DFT results

Formula  Space group  Method  Distance to the next valence band [eV]
Ag3SI  R3  r2SCAN  0.30